Simulation summary

compound  case  functional  remark  effective on-site correlation energy U at charge 0 [eV]
melt-quenched amorphous Si33.33O66.67  nitrogen substitutional on oxygen, site average  DFT-HSE06  this method failed its lab check; a learned potential made the glass; HSE06 spreads holes too much in silica  2.64